Pt2Bi2Te (P21/m)
functional: r²SCAN+rVV10
colour CIELAB (L*): 80
colour CIELAB (a*): 1
colour CIELAB (b*): 1
colour CIELAB (C*): 2

Ta4Ru5Ge (P4/mmm)
functional: r2SCAN meta-GGA
colour CIELAB (L*): 77
colour CIELAB (a*): 0.00
colour CIELAB (b*): -4
colour CIELAB (C*): 4

La5AuTe4 (I4/m)
functional: r²SCAN+rVV10
colour CIELAB (L*): 52
colour CIELAB (a*): 10
colour CIELAB (b*): -4
colour CIELAB (C*): 11

SrCuGa (P213)
functional: r2SCAN meta-GGA
colour CIELAB (L*): 82
colour CIELAB (a*): -3
colour CIELAB (b*): 2
colour CIELAB (C*): 4

La5NiZn2 (Pbam)
functional: r2SCAN meta-GGA
colour CIELAB (L*): 83
colour CIELAB (a*): -4
colour CIELAB (b*): 6
colour CIELAB (C*): 7

W2PdPt3 (Pmm2)
functional: r2SCAN meta-GGA
colour CIELAB (L*): 79
colour CIELAB (a*): 1
colour CIELAB (b*): -2
colour CIELAB (C*): 2

Ta3Nb3Ir2 (Pmm2)
functional: r2SCAN meta-GGA
colour CIELAB (L*): 84
colour CIELAB (a*): 0.00
colour CIELAB (b*): -1
colour CIELAB (C*): 1

Ag2SnAsTe4 (P2/m)
functional: r²SCAN+rVV10
colour CIELAB (L*): 85
colour CIELAB (a*): 2
colour CIELAB (b*): 0.00
colour CIELAB (C*): 2

Mg2NiIr3Sn4 (P-4m2)
functional: r2SCAN meta-GGA
colour CIELAB (L*): 81
colour CIELAB (a*): -1
colour CIELAB (b*): 8
colour CIELAB (C*): 8

La2CuPN (P21/m)
functional: r2SCAN meta-GGA
colour CIELAB (L*): 62
colour CIELAB (a*): 1
colour CIELAB (b*): -6
colour CIELAB (C*): 6

TiVMo2 (P4/mmm)
functional: r2SCAN meta-GGA
colour CIELAB (L*): 81
colour CIELAB (a*): -1
colour CIELAB (b*): 2
colour CIELAB (C*): 2

NdFe2Si2 (I4/mmm)
functional: r2SCAN meta-GGA
colour CIELAB (L*): 71
colour CIELAB (a*): 2
colour CIELAB (b*): 2
colour CIELAB (C*): 2